Calculated properties

r2SCAN with HSE06 band edges gives Zn vacancy in Cd2ZnS3 [Imm2] (remark: further charges may be stable) a zero-phonon line for electron capture in charge state -1 of 1.19 eV, a reorganisation energy λ for electron capture by a centre of charge -1 of 0.51 eV, an average phonon energy for electron capture in charge state -1 of 19 meV, a S (Huang–Rhys, lower bound) for e⁻ capture at q = -1 of 26.1, a classical activation energy for non-radiative electron capture by a centre of charge -1 of 0.23 eV and a free-to-bound emission peak (radiative electron capture, initial q = -1) of 0.68 eV.

r2SCAN with HSE06 band edges gives a Si-on-P substitution (Si_P) in Ag2Cd3P10 [R3m, #160] (site 3a at 0 0 0.53) a zero-phonon line for electron capture in charge state 0 of 0.95 eV, a reorganisation energy λ for electron capture by a centre of charge 0 of 0.16 eV, an average phonon energy for electron capture in charge state 0 of 41 meV, a S (Huang–Rhys, lower bound) for e⁻ capture at q = 0 of 3.9, a classical activation energy for non-radiative electron capture by a centre of charge 0 of 0.97 eV and a free-to-bound emission peak (radiative electron capture, initial q = 0) of 0.79 eV.

r2SCAN+rVV10 with HSE06 band edges predicts that a S-on-Cl substitution (S_Cl) in caesium hexachlorogermanate [Fm-3m, #225] has a ZPL (h⁺ capture at q = -1) of 2.68 eV, a relaxation energy for hole capture in charge state -1 of 0.68 eV, an avg. phonon energy (h⁺ capture at q = -1) of 30 meV, a lower bound to the Huang-Rhys S factor for hole capture at a centre in charge state -1 of 22.7, a ΔEb (classical, nonradiative hole capture, q = -1) of 1.48 eV and a free-to-bound emission peak (radiative hole capture, initial q = -1) of 2.00 eV.

r2SCAN with HSE06 band edges gives C on O's site in MgTeO4 [P2/c] (site 4g at 0.28 0.4 0.07) a ZPL (h⁺ capture at q = 0) of 2.33 eV, a relaxation energy for hole capture in charge state 0 of 0.89 eV, an avg. phonon energy (h⁺ capture at q = 0) of 56 meV, a lower bound to the Huang-Rhys S factor for hole capture at a centre in charge state 0 of 15.8, a ΔEb (classical, nonradiative hole capture, q = 0) of 0.59 eV and a free-to-bound emission peak (radiative hole capture, initial q = 0) of 1.45 eV.

DD-RSH-CAM gives an interstitial Cu atom (Cu_i) in ordered PbZr0.5Ti0.5O3 [R3m, #160] a ZPL (h⁺ capture at q = +1) of 3.01 eV, a relaxation energy for hole capture in charge state +1 of 1.37 eV, a free-to-bound emission peak (radiative hole capture, initial q = +1) of 1.64 eV and a full width at half maximum of the emission band at room temperature for hole capture at charge +1 of 0.72 eV.

r2SCAN with HSE06 band edges gives F on O's site in Sr7Hf(BO3)6 [R-3] (site 18f at 0.01 0.74 0.8) (remark: further charges may be stable) a ZPL (h⁺ capture at q = -1) of 4.47 eV, a relaxation energy for hole capture in charge state -1 of 1.92 eV, an avg. phonon energy (h⁺ capture at q = -1) of 75 meV, a ΔEb (classical, nonradiative hole capture, q = -1) of 0.85 eV, a free-to-bound emission peak (radiative hole capture, initial q = -1) of 2.55 eV and a full width at half maximum of the emission band at room temperature for hole capture at charge -1 of 0.95 eV.

r2SCAN with HSE06 band edges gives a missing Sr atom (V_Sr) in N4Sr3W [Pmn2_1, #31] (site 2a at 0 0.14 0) a zero-phonon line for electron capture in charge state -1 of 2.01 eV, a reorganisation energy λ for electron capture by a centre of charge -1 of 0.38 eV, an average phonon energy for electron capture in charge state -1 of 60 meV, a S (Huang–Rhys, lower bound) for e⁻ capture at q = -1 of 6.3, a classical activation energy for non-radiative electron capture by a centre of charge -1 of 1.75 eV and a free-to-bound emission peak (radiative electron capture, initial q = -1) of 1.63 eV.

r2SCAN with HSE06 band edges gives an interstitial H atom (H_i) in palladium(IV) fluoride [Fdd2, #43] a zero-phonon line for electron capture in charge state +1 of 1.52 eV, a reorganisation energy λ for electron capture by a centre of charge +1 of 0.34 eV, a free-to-bound emission peak (radiative electron capture, initial q = +1) of 1.17 eV and an emission linewidth at room temperature for electron capture by the +1 charge state of 0.35 eV.